Compound  Space group  Functional  Result
TiNbVSi₆  P2  rev-vdW-DF2  unit cell volume (Z = 1) 125.5 Å³
K₂SnSeTe  P2₁/m  DFT-r2SCAN  unit cell volume 394.4 Å³; number of formula units Z 2
Ba5Ga  P4/mmm  DFT (LDA)  unit cell volume 269.6 Å³; number of atoms in the cell 6
LiAgCu  Imm2  DFT-r2SCAN  unit cell volume 84.96 Å³; number of formula units Z 2
MgHfPtZn  F-43m  DFT (LDA)  unit cell volume 258.7 Å³; number of formula units Z 4
iron  Fm3̄m  AM05  unit cell volume 39.32 Å³; number of atoms in the cell 4
ZrCrP  P6̄2m  DFT-r2SCAN  unit cell volume (9 atoms) 137.3 Å³
Gd(NH₂)₃  P6₃22  r2SCAN+rVV10  unit cell volume (Z = 2) 185.6 Å³
valentinite (antimony trioxide)  -  DFT-PBEsol  unit cell volume 323.6 Å³; number of formula units Z 4
Na₃Ba₂SrP₃  Amm2  r2SCAN+SOC  unit cell volume 493.7 Å³; number of atoms in the cell 18
TiNi₂Sn  Fm3̄m  vdW-DF-C09  unit cell volume (Z = 4) 222.7 Å³
Sc₂OS  P3̄m1  DFT-r2SCAN  unit cell volume 130.6 Å³; number of formula units Z 2; volume per atom 16.32 Å³
BaMgAsO₄F  C2/c  DFT-r2SCAN  unit cell volume (32 atoms) 450.7 Å³
AgBi₂CuO₂S₂  P4̄m2  DFT-r2SCAN  unit cell volume (8 atoms) 136.1 Å³; volume per atom 17.01 Å³
NaAsNF  R3m  PBE+D3(BJ)  unit cell volume (hexagonal axes, 12 atoms) 154.6 Å³
TiAg₂Al  Fm3̄m  SevenNet-0 (machine-learned potential)  unit cell volume 270.3 Å³; number of formula units Z 4